[DFT (PBEsol)] LuInOSe2 (P4/nmm): lowest optical phonon frequency at Γ (imaginary shown as negative) = 23.13 cm^-1
[DFT (r2SCAN)] In3Ga2P3As2 (Imm2), biaxial ε_∥ = +1%, (001) plane: lowest optical phonon frequency at Γ (imaginary shown as negative) = 52.30 cm^-1
[DFT (PBEsol)] Ag3Sb (Pmmn), biaxial ε_∥ = +0.75%, (010) plane: lowest optical phonon frequency at Γ (imaginary shown as negative) = 50.71 cm^-1
[MACE-MPA-0 (machine-learned potential)] Zr2CoRh (P4/mmm): lowest optical phonon frequency at Γ (imaginary shown as negative) = 86.36 cm^-1
[DFT (PBEsol)] Zn2Ge2P3Sb (C2): lowest optical phonon frequency at Γ (imaginary shown as negative) = 73.67 cm^-1
[DFT (r2SCAN)] Nb5Ru (P4/mmm): lowest optical phonon frequency at Γ (imaginary shown as negative) = 78.88 cm^-1
[DFT (r2SCAN)] Zn2SnGeN4 (I-4), uniaxially strained by +1% along [001]: lowest optical phonon frequency at Γ (imaginary shown as negative) = 154.4 cm^-1, average κ_L at 300 K = 43.59 W/mK, κ_lat ⊥ c at 300 K = 42.28 W/mK, lattice thermal conductivity κ_L along c at 300 K = 46.22 W/mK, average κ_L at 300 K (isotopically pure) = 47.22 W/mK
[DFT (PBEsol)] Hg3ZnSeTe3 (Pmm2), biaxial ε_∥ = +0.8%, (001) plane: lowest optical phonon frequency at Γ (imaginary shown as negative) = 20.62 cm^-1
[PET-OMat-S (machine-learned potential)] FePt2Zn (P4/mmm): lowest optical phonon frequency at Γ (imaginary shown as negative) = 75.35 cm^-1
[DFT (PBEsol)] ScZr2Ge6 (P6/mmm): lowest optical phonon frequency at Γ (imaginary shown as negative) = -93.91 cm^-1
[DFT (PBEsol)] ordered Sc0.5Al0.5N (R-3m), at 10 GPa: lowest optical phonon frequency at Γ (imaginary shown as negative) = 239.6 cm^-1, average κ_L at 300 K = 40.05 W/mK, κ_lat ⊥ c at 300 K = 40.51 W/mK, lattice thermal conductivity κ_L along c at 300 K = 39.12 W/mK, average κ_L at 300 K (isotopically pure) = 40.06 W/mK
[DFT (PBEsol)] NbMnRuIr (F-43m), +1% biaxial strain in the (111) plane, other dimensions held: lowest optical phonon frequency at Γ (imaginary shown as negative) = 167.9 cm^-1